DFT results

When ordered Ga<sub>0.25</sub>Al<sub>0.75</sub>Sb<sub>0.75</sub>As<sub>0.25</sub> (Pmm2) is calculated with vdW-DF3-opt1, the calculated smallest direct gap is 0.479 eV.

We ran DFT-r2SCAN on MgZn2F6 (P-31m) and found that its shear modulus is 45.4 GPa, its Young's modulus is 119 GPa, its Poisson ratio is 0.31, its density is 4.48 g/cm³, its hydrostatic bulk modulus is 104 GPa and its universal anisotropy index is 0.39.

When Rb<sub>2</sub>Np<sub>3</sub>RuO<sub>12</sub> (P-1) is calculated with r²SCAN+U, the mean Bader charge (Rb) is 0.93 e, the mean Bader charge (Np) is 2.85 e, the mean Bader charge (Ru) is 2.02 e and the mean Bader charge (O) is -1.04 e.

When CsCdGaCl<sub>6</sub> (P312) is calculated with r²SCAN+SOC, the electron effective mass is 0.80 m_e.

We ran r²SCAN with spin–orbit coupling on p-type conduction in Ca<sub>2</sub>Ag<sub>3</sub>AsO<sub>6</sub> (C2/m) and found that its highest power factor over relaxation time (300 K) is 13 ×10¹⁰ W/(m K² s), its highest power factor over relaxation time (600 K) is 35 ×10¹⁰ W/(m K² s) and its highest power factor over relaxation time (900 K) is 52 ×10¹⁰ W/(m K² s).

We ran r²SCAN with HSE06 band edges on the YSb–GaSb(001) interface (remark: this method failed a lab check: a barrier's change between two contacts on one III–V crystal; this method failed a lab check: a barrier's change between two nitrides or other such compounds on Si or Ge) and found that its electron barrier is 0.626 eV and its hole barrier is -0.0882 eV.

We ran r²SCAN+rVV10 on Cu2CdSnTe3Se (Cm) and found that its lattice thermal conductivity in its best direction at 300 K by the Boltzmann equation in r2SCAN is 4.54 W/(m K).

We ran r²SCAN+rVV10 on C<sub>11</sub>H<sub>15</sub>NO<sub>2</sub> (P2<sub>1</sub>) and found that its electron effective mass is 4.30 m_e.

When Sc<sub>11</sub>In<sub>9</sub>Ga<sub>4</sub> (Cmmm) is calculated with DFT-r2SCAN, the mean Bader basin volume (Sc) is 13.3 Å³, the mean Bader basin volume (In) is 29.4 Å³ and the mean Bader basin volume (Ga) is 24.4 Å³.

We ran DFT-r2SCAN on Zr<sub>2</sub>MnIr<sub>4</sub>Si<sub>3</sub> (P-4m2) and found that its calculated band gap is 0.00 eV.

When Ba<sub>2</sub>Ga<sub>3</sub>Te<sub>6</sub>O<sub>16</sub>F<sub>5</sub> (P4/mbm) is calculated with DFT-r2SCAN, the energy above hull is 0.0 meV/atom, the cohesive energy is 4.34 eV/atom, the density is 5.65 g/cm³ and the formation energy with spin-orbit coupling is -1.953 eV/atom.

We ran DFT-r2SCAN on Hf<sub>3</sub>Rh<sub>2</sub>C<sub>2</sub> (P-3m1) and found that its formation energy is -0.66 eV/atom.

When a Mg-site vacancy (VMg) in ordered MgBr<sub>0.5</sub>Cl<sub>1.5</sub> (R-3m) (site at 0 0 0, multiplicity 3, Wyckoff letter a) is calculated with DFT-HSE06, the transition level above valence band (-1/-2) is 1.55 eV and the transition level below conduction band (-1/-2) is 4.97 eV.

We ran DFT-r2SCAN on Sr<sub>2</sub>TaNb<sub>4</sub>CO<sub>8</sub> (C2) (distant pair) (remark: doubtful) and found that its interaction energy of the pair (negative for attraction) is 0.200 eV.

We ran DFT-HSE06 on Fe<sub>2</sub>Ga(AsO<sub>4</sub>)<sub>3</sub> (C2) and found that its largest atomic moment is 3.87 μB, its magnetisation is 0.00 T and its lead of parallel spins over the best other order is -7 meV per magnetic atom.

When TiIr<sub>4</sub>Al<sub>3</sub> (I4/mmm) is calculated with DFT-r2SCAN (remark: metallic, and in good metals electrons carry most of the heat), the bulk over shear modulus is 2.06, the longitudinal sound speed is 5.52 km/s, the transverse sound speed is 3.00 km/s, the mean sound speed is 3.34 km/s, the Debye temperature is 414 K and the minimum lattice thermal conductivity is 1.1 W/(m K).

We ran DFT-PBEsol on a neutral Si vacancy (next to 1 Ir and 8 Ni) in IrNi3Si2 (Pmc21) (24-atom cell) and found that its density of states within about 0.4 eV of the Fermi level is 0.645 states/eV per atom.

When the (11-20) surface of Ag3BiMg2O6 (R-3c) is calculated with DFT-r2SCAN, the surface energy is 0.93 J/m2.

We ran r²SCAN+U on Li<sub>4</sub>Ni<sub>3</sub>Co<sub>3</sub>Sn<sub>2</sub>O<sub>16</sub> (Cm) and found that its electrons per atom (filled shells, Sn 5p) is 0.9, its band centre from the valence band top (filled shells, Sn 5p) is -4.64 eV, its electrons per atom (filled shells, O 2p) is 5.0 and its band centre from the valence band top (filled shells, O 2p) is -3.32 eV.

We ran r²SCAN+rVV10 on rhombohedral Sb(0001) grown on hexagonal GaN(11-20) (remark: this method failed a lab check: work of separation) and found that its work of separation is 0.601 J/m².

When Ag<sub>3</sub>BS<sub>3</sub> (C2/c) is calculated with DFT-r2SCAN, the electron effective mass is 0.39 m_e.

We ran DFT-PBEsol on ordered AgCd<sub>0.5</sub>Zn<sub>1.5</sub>AlS<sub>4</sub> (P1) and found that its volume is 20.6 Å³/atom.

We ran DFT-r2SCAN on TiFe<sub>6</sub>Si<sub>5</sub> (Immm) and found that its reflectance (450 nm) is 51 %, its reflectance (550 nm) is 49 %, its reflectance (633 nm) is 47 % and its reflectance (650 nm) is 47 %.

When Cu4CoSnSiS7 (P1) is calculated with PET-OMat-S+D3(BJ) (machine-learned potential) (remark: not the ground state), the volume is 18.1 Å³/atom.

We ran DFT-HSE06 on KHg<sub>2</sub>VBr<sub>8</sub> (P-1) and found that its calculated band gap is 2.49 eV.

When ordered Rb<sub>0.5</sub>Na<sub>0.5</sub>MgAs (P4mm) (fixed KNaMg<sub>2</sub>As<sub>2</sub> cell) is calculated with DFT-HSE06, the calculated band gap is 1.63 eV.

We ran r²SCAN+rVV10 on Y<sub>4</sub>PtAsTe<sub>2</sub> (P2/m) and found that its states at the Fermi level per eV per atom of its element (Y 4d) is 0.87, its states at the Fermi level per eV per atom of its element (Pt 5d) is 0.11, its states at the Fermi level per eV per atom of its element (As 4s) is 0.005, its states at the Fermi level per eV per atom of its element (As 4p) is 0.10, its states at the Fermi level per eV per atom of its element (Te 5s) is 0.010 and its states at the Fermi level per eV per atom of its element (Te 5p) is 0.10.

When a C-site vacancy (VC) in LiC<sub>2</sub>O<sub>2</sub> (C2/m) (most favourable growth environment for this defect, position 4i, (x, y, z) = (0.36, 0, 0.33)) is calculated with r²SCAN with HSE06 band edges (remark: further charges may be stable), the formation energy with Fermi level at valence band top (charge +1) is 0.15 eV, the formation energy with Fermi level at valence band top (charge 0) is 0.92 eV, the formation energy with Fermi level at valence band top (charge -1) is 3.76 eV and the formation energy with Fermi level at valence band top (charge -2) is 7.56 eV.

We ran DFT-r2SCAN on NaVSe<sub>2</sub> (R-3m) and found that its mean phonon frequency (Na) is 154 cm-1, its mean phonon frequency (V) is 177 cm-1 and its mean phonon frequency (Se) is 138 cm-1.

When an Ir-site vacancy (VIr) in IrSbAs (P2<sub>1</sub>/c) (growth conditions giving the lowest defect formation energy) is calculated with r²SCAN with HSE06 band edges (remark: further charges may be stable), the formation energy with Fermi level at valence band top (charge 0) is 2.96 eV, the formation energy with Fermi level at valence band top (charge -1) is 3.57 eV and the formation energy with Fermi level at valence band top (charge -2) is 4.54 eV.

We ran DFT-r2SCAN on LaCoCuP<sub>2</sub> (I-4m2) and found that its calculated band gap is 0.00 eV.

When C<sub>17</sub>H<sub>12</sub>N<sub>2</sub>O<sub>3</sub> (Cc) is calculated with r²SCAN+rVV10, the electrons per atom (filled shells, N 2p) is 3.5 and the band centre from the valence band top (filled shells, N 2p) is -5.28 eV.